DFT results

Task: estimate the MACE-MPA-0 (machine-learned potential) result for Cu2NaSe4V [P-42m] (remark: without LO-TO splitting).
Answer: highest zone-center phonon 320 cm⁻¹

Task: estimate the HSE06 result for InPt2Sc [P4/mmm] (remark: without LO-TO splitting).
Answer: highest zone-center phonon 298 cm⁻¹

Q: What does EAM (force field) give for AuCuFePt [I-4m2] (remark: without LO-TO splitting)?
A: The highest zone-center phonon is 220 cm⁻¹.

Q: What does r²SCAN+rVV10 give for Br4K2Zn [P21/m] (remark: has imaginary modes; without LO-TO splitting)?
A: The highest zone-center phonon is 227 cm⁻¹.

Q: What does MACE-MPA-0+D3(BJ) (machine-learned potential) give for Al3PAs2 [Imm2] (remark: without LO-TO splitting)?
A: The highest zone-center phonon is 406 cm⁻¹.

Task: estimate the r2SCAN result for GaRhRuTi [F-43m] (remark: without LO-TO splitting).
Answer: highest zone-center phonon 246 cm⁻¹

Task: estimate the PBEsol result for Sr2AuSb [P4/mmm] (remark: without LO-TO splitting).
Answer: highest zone-center phonon 149 cm⁻¹

Task: estimate the PBEsol result for Mg2La2Sb2N [I4/mmm] (remark: without LO-TO splitting).
Answer: highest zone-center phonon 399 cm⁻¹

Task: estimate the r2SCAN result for Rb3BAs2 [C2/c] (remark: without LO-TO splitting).
Answer: highest zone-center phonon 992 cm⁻¹

Q: What does PBEsol give for Ag3KSe2 [P-3m1] (remark: without LO-TO splitting)?
A: The highest zone-center phonon is 272 cm⁻¹.

Q: What does PBEsol+U give for thortveitite-type Mn2P2O7 [C2/m] (remark: without LO-TO splitting)?
A: The highest zone-center phonon is 1074 cm⁻¹.

Q: What does r²SCAN+U give for CuCrF5 [C2/m] (remark: has imaginary modes; without LO-TO splitting)?
A: The highest zone-center phonon is 623 cm⁻¹.

Task: estimate the PET-OMat-S (machine-learned potential) result for Cu2HfS8Zr2 [C2/m] (remark: without LO-TO splitting).
Answer: highest zone-center phonon 357 cm⁻¹

Task: estimate the WC result for CdSiF6 [R-3] (remark: without LO-TO splitting).
Answer: highest zone-center phonon 713 cm⁻¹

Q: What does SevenNet-0 (machine-learned potential) give for HNZr [F-43m] (remark: without LO-TO splitting)?
A: The highest zone-center phonon is 955 cm⁻¹.

Task: estimate the r2SCAN result for NaTb(SO4)2·H2O [P3121] (remark: has imaginary modes; without LO-TO splitting).
Answer: highest zone-center phonon 3802 cm⁻¹

Q: What does AM05 give for CsLuTe2 [R-3m] (remark: without LO-TO splitting)?
A: The highest zone-center phonon is 142 cm⁻¹.

Q: What does PBEsol give for In3Se2S2 [C2/m] (remark: without LO-TO splitting)?
A: The highest zone-center phonon is 224 cm⁻¹.

Q: What does PBEsol give for Cu4NiZr [F-43m] (remark: without LO-TO splitting)?
A: The highest zone-center phonon is 377 cm⁻¹.

Task: estimate the r2SCAN result for CrP2F [Cmcm] (remark: has imaginary modes; without LO-TO splitting).
Answer: highest zone-center phonon 463 cm⁻¹

Q: What does rVV10 give for VZr2S3Se3 [P3m1] (remark: without LO-TO splitting)?
A: The highest zone-center phonon is 336 cm⁻¹.

Q: What does r2SCAN give for Ca2O7V2 [C2/m] (remark: without LO-TO splitting)?
A: The highest zone-center phonon is 935 cm⁻¹.

Task: estimate the HISS result for Al3Pd2Y [P6/mmm] ((10-10)-plane biaxial strain: -1.5%) (remark: without LO-TO splitting).
Answer: highest zone-center phonon 460 cm⁻¹

Task: estimate the PBEsol result for SrIrRh [Imma] (remark: without LO-TO splitting).
Answer: highest zone-center phonon 214 cm⁻¹